{"formula": "C10H24N2NiO6", "sg": "#5", "xc": "r2SCAN+rVV10", "mean Bader effective charge QB of N [e]": -1.13, "mean Bader effective charge QB of H [e]": 0.19, "mean Bader effective charge QB of Ni [e]": 1.31, "mean Bader effective charge QB of C [e]": 0.41, "mean Bader effective charge QB of O [e]": -1.27}
{"formula": "Al2Co5", "sg": "#166", "xc": "SevenNet-0 (machine-learned potential)", "incompressibility [GPa]": 218}
{"formula": "Aurivillius-phase Ta2Bi2SrO9", "sg": "#36", "case": "nitrogen at the oxygen position, 8b site (0.16, 0.32, 0.48)", "xc": "r2SCAN with HSE06 band edges", "remark": "further charges may be stable", "spectral width of the emission at T = 300 K (e⁻ capture, initial q = 0) [eV]": 0.66}
{"formula": "PbCuLiK2O4", "sg": "#8", "xc": "MACE-MPA-0 (machine-learned potential)", "shear modulus (VRH average) [GPa]": 13.23, "VRH Young's modulus [GPa]": 36.34, "Poisson's ratio (Voigt–Reuss–Hill average)": 0.373, "speed of sound (longitudinal, polycrystalline) [km s⁻¹]": 3.600, "shear sound speed (polycrystalline) [km s⁻¹]": 1.619, "elastic Debye temperature θD [K]": 218.8}
{"formula": "Sn3Cu2AuPd6", "sg": "#47", "case": "ε_biax = -2.25% in the (010) plane, all other strains zero", "xc": "HSE", "theoretical bandgap [eV]": 0.00}
{"formula": "ZnTe", "sg": "#216", "case": "titanium at the zinc position, at the defect's most favorable μ limit", "xc": "r2SCAN+rVV10 with HSE06 band edges", "formation energy ΔEf with the Fermi level at the center of the bandgap [eV]": 1.10}
{"formula": "Cs2LiNiI6", "sg": "P-3m1", "xc": "r2SCAN+U+rVV10", "largest spin magnetic moment in an atom-centered sphere [μB]": 1.44}
{"formula": "RuHfBaAs2", "sg": "#119", "case": "using the BaTaRuAs2 cell parameters", "xc": "HSE", "average DOS within approximately ±0.2 eV of the Fermi level [states/eV per atom]": 0.415}